| Compound | Space group | System | Method | Result |
|---|---|---|---|---|
| Ni6SnSb | P4/mmm | 121Sb Mössbauer spectrum | r²SCAN | δ(Sb) relative to InSb 2.97 mm/s; nuclear quadrupole coupling constant of antimony -0.22 mm/s; antimony electric field gradient (V<sub>zz</sub>) 0.51 ×10²¹ V/m²; Sb-site field-gradient asymmetry parameter 0.00 |
| Cs<sub>8</sub>Sb<sub>2</sub>Se | #71 | Sb-121 Mossbauer data | r2SCAN+rVV10 | δ(Sb) relative to InSb 0.87 mm/s; nuclear quadrupole coupling constant of antimony 2.32 mm/s; antimony electric field gradient (V<sub>zz</sub>) -5.29 ×10²¹ V/m²; Sb-site field-gradient asymmetry parameter 0.63 |
| Cs2TlSbBr6 | P21/c | 121Sb Mössbauer spectrum | r2SCAN+rVV10 | δ(Sb) relative to InSb -9.51 mm/s; nuclear quadrupole coupling constant of antimony -0.24 mm/s; antimony electric field gradient (V<sub>zz</sub>) 0.55 ×10²¹ V/m²; Sb-site field-gradient asymmetry parameter 0.77 |
| SbF<sub>3</sub> | #62 | Sb-121 Mossbauer data | r2SCAN+rVV10 | δ(Sb) relative to InSb -7.46 mm/s; nuclear quadrupole coupling constant of antimony 15.27 mm/s; antimony electric field gradient (V<sub>zz</sub>) -34.8 ×10²¹ V/m²; Sb-site field-gradient asymmetry parameter 0.02 |
| CuPd<sub>2</sub>Sb | #225 | Sb-121 Mossbauer data | r²SCAN | δ(Sb) relative to InSb 1.27 mm/s; nuclear quadrupole coupling constant of antimony 0.00 mm/s |
| Sr2Pd3Sb2 | C2/m | 121Sb Mössbauer spectrum | r²SCAN | δ(Sb) relative to InSb 1.15 mm/s; nuclear quadrupole coupling constant of antimony 7.46 mm/s; antimony electric field gradient (V<sub>zz</sub>) -17.0 ×10²¹ V/m²; Sb-site field-gradient asymmetry parameter 0.65 |
| USb<sub>2</sub>O<sub>6</sub> | #12 | Sb-121 Mossbauer data | r2SCAN+rVV10 | δ(Sb) relative to InSb -4.03 mm/s; nuclear quadrupole coupling constant of antimony 16.62 mm/s; antimony electric field gradient (V<sub>zz</sub>) -37.9 ×10²¹ V/m²; Sb-site field-gradient asymmetry parameter 0.22 |